Calculated properties

r²SCAN gives Ni8Si2P (space group C2/m) a states at the Fermi level of 0.37 per eV per atom.
r²SCAN gives BaPtSb (space group P-6m2) a bulk modulus of 64 GPa.
r²SCAN+rVV10 gives Na₂PbGeCl₆ (space group R3) a formation energy of -1.54 eV/atom.
HSE06 predicts that Li on Sr's site in Sr3Ge2B6O16 (space group P-1) (site 1a at 0 0 0) (remark: further charges may be stable) has a transition level above valence band (0/-1) of 1.03 eV and a transition level below conduction band (0/-1) of 5.58 eV.
r²SCAN predicts that RbEu₂F₈ (space group C2/m) (calculated at 300 K) (remark: metallic, and in good metals electrons carry most of the heat; the lattice part leaves out scattering by electrons, so may be too high) has a lattice thermal conductivity (a) of 2.4 W/(m K), a lattice thermal conductivity (b) of 1.6 W/(m K) and a lattice thermal conductivity (c) of 2.4 W/(m K).
r²SCAN gives NiRhCuGe (space group F4̄3m) an electrons per atom (filled shells, Ni 3d) of 9.0, a band centre from the Fermi level (filled shells, Ni 3d) of -2.04 eV, an electrons per atom (filled shells, Rh 4d) of 8.5, a band centre from the Fermi level (filled shells, Rh 4d) of -3.24 eV, an electrons per atom (filled shells, Cu 3d) of 9.7 and a band centre from the Fermi level (filled shells, Cu 3d) of -3.08 eV.
the study of a defect in HSE06 (with r²SCAN+rVV10's lattice and size correction) gives In on Cd's site in CdS2O6F2 (space group P-3) a defect's acceptor level by HSE06, above the valence-band top of 4.51 eV, a defect's deepest level by HSE06, from the nearer band edge of 2.18 eV and a dopant donor level below the conduction-band bottom, by HSE06 of 2.18 eV.
r²SCAN+SOC gives K3ZnBr5 (space group I4/mcm) a valence spin splitting of 0.00 meV, a valence spin splitting coefficient α of 0.00 eV Å, a conduction spin splitting of 0.00 meV and a conduction spin splitting coefficient α of 0.00 eV Å.
rVV10 predicts that C₁₄H₁₆Sb₂S₆ (space group P1̄) (at a pressure of 4 GPa) has a volume of 10.5 Å³/atom.
r²SCAN+U, without spin-orbit coupling, averaged at 300 K, over all directions gives Mn₄Ta₂O₉ (space group P3̄c1) a mean hole mass of 7.20 mₑ.
r²SCAN predicts that Ba2LaAg2TaO8 (space group P4/mmm) has an electrons per atom (filled shells, Ag 4d) of 9.3, a band centre from the Fermi level (filled shells, Ag 4d) of -4.31 eV, an electrons per atom (filled shells, Ba 5p) of 5.9, a band centre from the Fermi level (filled shells, Ba 5p) of -12.56 eV, an electrons per atom (filled shells, La 5d) of 1.2 and a band centre from the Fermi level (filled shells, La 5d) of -3.94 eV.
r²SCAN+rVV10 predicts that a film of Pt₃Ge (112) on CoSi (110) has a work of separation of 3.59 J/m², a shortest distance across of 2.30 Å and a contact potential of 0.0773 eV.